Computed values

According to r2SCAN+rVV10, NdMg2(111) on TaBO4(100) has a shortest distance across of 2.37 Å and an interface dipole of -1.07 eV.